DFT results

1. C₉H₁₁ClCuN₆ (Pmn2₁): r2SCAN+rVV10 total magnetic moment 0.00 μB/formula unit
2. V2Mo2O11 (C2): r2SCAN+rVV10 total magnetic moment 0.00 μB/formula unit
3. Sc₂Mg₂O₅ (Pbam): r2SCAN total magnetic moment 0.00 μB/formula unit
4. WNbCsO₅F₂ (Pmn2₁): r2SCAN+rVV10 total magnetic moment 0.00 μB/formula unit
5. Al₃Au₇Ca₂ (P-6m2): r2SCAN total magnetic moment 0.00 μB/formula unit
6. Ni₄KSe₃ (P4/mmm): r2SCAN total magnetic moment 0.33 μB/formula unit
7. Co₄MnSc (F-43m): GAM total magnetic moment 9.88 μB/formula unit
8. TcCuO₄ (P3₁21): r2SCAN+U+rVV10 total magnetic moment 0.00 μB/formula unit